Simulation summary

Within r2SCAN+rVV10, GdZnAlTe4 [Pnma] is found to have a unit cell volume of 913.6 Å³ and a number of atoms in the cell of 28.

Within DFT (LDA), MgCd₃TeS₂Se [Pm] is found to have a unit cell volume of 213.2 Å³, a number of atoms in the cell of 8 and a volume per atom of 26.65 Å³.